Calculated properties

Within r²SCAN+rVV10 with HSE06 band edges, the CdGeAs2(100) (I-42d)/Si(110) (Fd-3m) heterointerface is found to have a VBO (CdGeAs2 relative to Si) of 0.22 eV and a CBO (CdGeAs2 relative to Si) of -0.44 eV. the Si3Ge(112) (P-4m2) [diamond structure (110)]/BiAlO3(11-20) (R3c) heterointerface was studied in r²SCAN+rVV10 with HSE06 band edges, where its VBO (Si3Ge relative to BiAlO3) equals 3.07 eV and its CBO (Si3Ge relative to BiAlO3) equals 0.218 eV. Within r²SCAN+rVV10 with HSE06 band edges, the AgSbF6(100) (Ia-3)/FeSi(100) (P213) heterointerface is found to have a VBO (AgSbF6 relative to FeSi) of -2.50 eV and a CBO (AgSbF6 relative to FeSi) of -0.62 eV. the GaSb(100) (F-43m)/LaCuOS(001) (P4/nmm) heterointerface was studied in r²SCAN+rVV10 with HSE06 band edges, where its VBO (GaSb relative to LaCuOS) equals 0.739 eV and its CBO (GaSb relative to LaCuOS) equals -1.50 eV.